First-principles data

Within r2SCAN+rVV10, Ti2IrS6 in C2/m is found to have a real permittivity ε′ at 633 nm of 11 and an imaginary part of the relative permittivity at 633 nm of 7.5.
La2Ir4Sn3Ge in P-4m2 was studied in r2SCAN, where its real permittivity ε′ at 633 nm equals -1.2 and its imaginary part of the relative permittivity at 633 nm equals 17.